[r2SCAN+rVV10] C16 Zr2Ni (space group I4/mcm): magnetic moment = 0.00 μB/formula unit